DFT results

When 1T-CoTe2 is calculated with DFT-LDA, the cell volume V is 63.67 Å³, the number of formula units Z is 1 and the volume per atom is 21.22 Å³.

When BiAlTeO6 (No. 163) is calculated with HSEsol, the conventional cell volume is 218.7 Å³ and the number of formula units Z is 2.

When CoSnO3 (R-3) is calculated with r2SCAN meta-GGA, the cell volume (hexagonal axes) is 340.4 Å³ and the number of atoms in the cell is 30.

We ran DFT (PBE) on Pb3ZnSe4 (No. 166) and found that its unit cell volume (hexagonal axes) is 651.1 Å³ and its number of atoms in the cell is 24.

We ran r²SCAN+rVV10 on NaAlPH (No. 156) and found that its unit-cell volume is 69.24 Å³ and its number of atoms in the cell is 4.

We ran r2SCAN meta-GGA on U2RhSi3 (P6/mmm) and found that its cell volume V is 229.6 Å³ and its number of formula units Z is 2.

We ran optB88-vdW on CuAg (Pmma) and found that its unit cell volume (Z = 2) is 59.87 Å³.

We ran SevenNet-l3i5+D3(BJ) (machine-learned potential) on Sb4Se3S3 (No. 31) and found that its volume of the unit cell is 502.4 Å³ and its number of formula units Z is 2.

When MnAl2Ga (No. 194) is calculated with PET-OMat-S (machine-learned potential), the cell volume V is 120.8 Å³, the number of formula units Z is 2 and the volume per atom is 15.10 Å³.

We ran DFT-LDA on AgCuAl2 (No. 187) and found that its cell volume V (Z = 1) is 57.36 Å³.

When CsMgPuTe3 (No. 63) is calculated with r²SCAN+rVV10, the unit cell volume is 919.2 Å³, the number of atoms in the cell is 24 and the volume per atom is 38.30 Å³.

When Cr3OsS4 (P-1) is calculated with r2SCAN meta-GGA, the cell volume is 222.6 Å³, the number of formula units Z is 2 and the volume per atom is 13.91 Å³.

When Ca2F3Cl (R3m) is calculated with PET-MAD-S 1.6 (machine-learned potential), the volume of the unit cell (hexagonal axes, 18 atoms) is 301.9 Å³.

When In5GaAs6 (No. 8) is calculated with DFT (PBE), the cell volume V is 685.4 Å³ and the number of formula units Z is 2.

We ran RPBE on LiSi2 (No. 164) and found that its unit cell volume is 57.40 Å³, its number of atoms in the cell is 3 and its volume per atom is 19.13 Å³.

We ran DFT (PBEsol) on SnPb3SeTe3 (No. 160) and found that its unit cell volume (hexagonal axes) is 756.7 Å³ and its number of formula units Z is 3.